DFT results

1T-SnSe2 (P-3m1), Pr on Sn's site, in the growth that favours it most by r2SCAN+rVV10 with HSE06 band edges → E<sub>form</sub> at the VBM (q = +1) 1.87 eV, E<sub>form</sub> at the VBM (q = 0) 2.15 eV, E<sub>form</sub> at the VBM (q = -1) 2.58 eV